DFT results

With r2SCAN meta-GGA, we obtain for the (112) surface of Mn2Ti7Nb2N9 (I4/mmm) a work function of 2.99 eV.